DFT results

V2O5 (P21/c) was studied in r²SCAN+D3(BJ), where its mean interlayer distance equals 3.724 Å.